Simulation summary

GaAuS$_{2}$ [Ibam] by HSEsol => computed least direct gap 1.54 eV, computed band gap with spin-orbit coupling 1.41 eV, density 6.27 g/cm³, energy above competing phases -18 meV/atom
Mg2Sn2As3P [C2], Sb on Sn's site by r2SCAN+rVV10 with HSE06 band edges => emission width at 300 K (hole capture at charge 0) 0.25 eV
PtAu2MoO6 [C2/c], no spin by r2SCAN => volume 15 Å³/atom
PdIrSc$_{2}$ [Fm$\bar{3}$m] by r2SCAN => absorption of a small sphere in water (400 to 700 nm) 25 μm²/μm³, absorption of a small sphere in water (700 to 1350 nm) 5.0 μm²/μm³
SbO$_{2}$F [Cc], molybdenum substitutional on antimony, Δμ from equilibrium with the host's decomposition products by r2SCAN with HSE06 band edges (remark: further charges may be stable) => formation energy with Fermi level at valence band top (charge +1) -2.31 eV
AlV$_{2}$Sb$_{3}$ [P$\bar{4}$m2] by r2SCAN + SOC => orbital moments (spins along a, V) -0.003 μB
Mg2TiO4 [Pbam], V substituting for Ti, 1 in 4 by r2SCAN0 => computed gap between filled and empty levels 4.309 eV, net spin moment of the cell 1 μB, largest spin moment on one atom 0.981 μB
C8H5NO [P21/c] by r2SCAN+rVV10 => hole mass (along b) 5.0 m_e, hole mass (at 26° from the normal to the bc plane) 8.2 m_e, hole mass (at 7° from [10−1]) 23 m_e
2H-molybdenum disulfide, chlorine substitutional on sulfur by HSE06 (remark: further charges may be stable; The perfect crystal gains by a distortion that a defect or a carrier set off in another calculation, so it is probably unstable at 0 K, and these numbers are for the undistorted form) => zero phonon line (hole capture at charge 0) 0.91 eV, relaxation energy (hole capture at charge 0) 0.26 eV, mean phonon energy (hole capture at charge 0) 29 meV, lower bound on the Huang Rhys factor (hole capture at charge 0) 9.1, classical barrier to nonradiative capture (hole capture at charge 0) 0.39 eV, emission peak if radiative (hole capture at charge 0) 0.64 eV
CuPdMg$_{3}$ [Cmcm] by r2SCAN => nearest neighbours (Mg–Pd) 2.69 Å, nearest neighbours (Mg–Cu) 2.71 Å
beta-gallium(II) sulfide [P6$_{3}$/mmc], conduction-band electrons by r2SCAN + SOC => Seebeck coefficient at 600 K (doping 1e+18 per cm³) -642 μV/K, Seebeck coefficient at 600 K (doping 1e+19 per cm³) -444 μV/K, Seebeck coefficient at 600 K (doping 1e+20 per cm³) -250 μV/K, Seebeck coefficient at 600 K (doping 1e+21 per cm³) -94 μV/K
CrNa$_{3}$F$_{5}$ [Cm] by r2SCAN+U => magnetic moment 0.0 μB/atom
Y3TiPd12 [P4/mmm] by r2SCAN => interband ε2 (0.5 eV) 21, interband ε2 (0.75 eV) 7.3, interband ε2 (1 eV) 12, interband ε2 (1.25 eV) 13, interband ε2 (1.5 eV) 22, interband ε2 (2 eV) 21
PuCeK$_{2}$S$_{4}$ [P2/m] by r2SCAN+rVV10 => hole mass (along b) 20 m_e
La2Te2S [Ibam] by r2SCAN+rVV10 => elastic constant (C11) 78.0 GPa, elastic constant (C12) 48.0 GPa, elastic constant (C13) 29.0 GPa, elastic constant (C22) 113 GPa, elastic constant (C23) 28.5 GPa, elastic constant (C33) 82.2 GPa
CuYSrS$_{3}$ [Cmcm] by HSE06 => computed band gap 2.3 eV
ScAu2Zn2 [I4/mmm] by r2SCAN => reflectance (450 nm) 56 %, reflectance (550 nm) 56 %, reflectance (633 nm) 64 %, reflectance (650 nm) 66 %
Hf$_{6}$O [R$\bar{3}$] by r2SCAN => interband ε2 (3 eV) 18, interband ε2 (5 eV) 6.7
HgCd$_{2}$SeTe$_{2}$(010) surface [Cmc2$_{1}$], 3.9 Å thick by r2SCAN => surface energy 0.2 J/m2
SnZrS$_{3}$Se [P1] by r2SCAN+rVV10 => lattice constant a 3.686 Å, lattice constant b 6.487 Å, lattice constant c 12.55 Å
ScRbTe$_{2}$ [P6$_{3}$/mmc] by r2SCAN => hole mass (harmonic mean over directions) 0.368 m_e
TaAg$_{3}$Te$_{2}$Se$_{2}$ [Cmm2] by r2SCAN+rVV10 and r2SCAN => largest longitudinal e 0.11 C/m², largest longitudinal d 6.4 pC/N, largest shear d 14.2 pC/N, size of hydrostatic d 1.2 pC/N, largest longitudinal g 112 mV m/N, largest thickness coupling k2 0.6 %
NpCdO$_{4}$ [Cmmm] by r2SCAN+U => largest spin moment within a sphere 0.96 μB
BaCaGa4O8 [Imm2], Ca on Ba's site, in the growth that favours it most by r2SCAN with HSE06 band edges => formation energy with Fermi level at valence band top (charge +1) -0.44 eV, formation energy with Fermi level at valence band top (charge 0) 0.77 eV